First-principles data

Within DFT (r2SCAN), MgGa₂ in #62 is found to have a net moment per formula unit of 0.00 μB.
CdIn₂O₂Br₄ in #14 was studied in r²SCAN+rVV10, where its net moment per formula unit equals 0.00 μB.
Within r²SCAN+U, Ba2NiNbO6 in R-3m (remark: the magnetic order is undecided) is found to have a magnetic moment of 1.0 μB/formula unit.
Within r²SCAN+rVV10, Cs2Mg3Te4 in Ibam is found to have a total magnetic moment per formula unit of 0.00 μB.
Within OFR2, Cr3MnSe8 in R-3m is found to have a total spin moment of 9.84 μB per formula unit.
Within r²SCAN+rVV10, Ba₄Sc₈Ru₃RhSb₄ in #65 is found to have a magnetic moment of 0.00 μB/formula unit.
PuOF in P4/nmm was studied in DFT (r2SCAN) (remark: other calculations of this phase find no net moment), where its total magnetization equals 5.00 μB per formula unit.
K₂LiVS₄ in #70 was studied in r²SCAN+rVV10, where its magnetic moment per formula unit equals 0.00 μB.
Within DFT (r2SCAN), CaHgOBr₂ in #14 is found to have a magnetic moment per formula unit of 0.00 μB.
Within rev-vdW-DF2, Mn2Fe5Pd3 in P2/m (remark: doubtful; another spin order may be lower) is found to have a total spin moment of 9.11 μB per formula unit.
Within DFT (r2SCAN), CaCoCrWSe₆ in #1 (remark: the magnetic order is undecided) is found to have a total magnetic moment per formula unit of 1.33 μB.
Within r²SCAN+U, DyCrGeO5 in Pbam (remark: 4f moments left out) is found to have a total spin moment of 0.00 μB/formula unit.
TiNbCl in #129 was studied in r²SCAN+D4, where its net magnetic moment equals 0.00 μB/formula unit.
Mn2CuCoGe2 in P-6m2 was studied in DFT (LDA) (remark: another spin order may be lower), where its total spin moment equals 6.29 μB/formula unit.
Sc₆TaVO₂ in #225 was studied in r²SCAN+rVV10 (remark: another spin order may be lower), where its magnetic moment equals 3.02 μB/formula unit.
Within r²SCAN+rVV10, La₃InBr₃ in #221 is found to have a net moment per formula unit of 0.00 μB.